DFT results

Calculations on ZnPtF6 (P-31c) with DFT-PBEsol yield a conventional cell volume (16 atoms) of 195.8 Å³ and a volume per atom of 12.24 Å³.
With BKS (force field), we obtain for SiO2 (I4/mmm) a conventional cell volume (24 atoms) of 421.2 Å³ and a volume per atom of 17.55 Å³.
Calculations on monoclinic Cd2Ti2P3Cl3 (No. 12) with PET-OMat-S+D3(BJ) (machine-learned potential) yield a conventional cell volume of 409.3 Å³, a number of formula units Z of 2 and a volume per atom of 20.46 Å³.
Calculations on Ca2PI (R-3m) with CHGNet 0.3.0 (machine-learned potential) yield a conventional cell volume (hexagonal axes) of 362.1 Å³ and a number of atoms in the cell of 12.
With optB88-vdW, we obtain for trigonal HfTaN2 (No. 164) a conventional cell volume (Z = 1) of 45.55 Å³.
Calculations on rock-salt indium(III) phosphide (No. 225) with DFT-PBEsol yield a conventional cell volume of 161.7 Å³, a number of formula units Z of 4 and a volume per atom of 20.22 Å³.
With PET-MAD-S 1.6 (machine-learned potential), we obtain for tetragonal HfZrCN (No. 123) a conventional cell volume (Z = 1) of 49.38 Å³.
With HSEsol, we obtain for orthorhombic SrCa2CdO4 (No. 65) a conventional cell volume of 223.0 Å³ and a number of formula units Z of 2.
Calculations on monoclinic dilithium carbonate (No. 12) with DFT-PBE yield a conventional cell volume (Z = 4) of 217.9 Å³ and a volume per atom of 9.077 Å³.
Calculations on cubic LuFeNi4 (No. 216) with DFT-r2SCAN yield a conventional cell volume (Z = 4) of 310.8 Å³.
Calculations on rocksaline MgMoN2 with DFT-r2SCAN yield a conventional cell volume of 77.20 Å³ and a number of atoms in the cell of 8.
Calculations on KNbO3 (P4mm) with WC yield a conventional cell volume (5 atoms) of 63.94 Å³.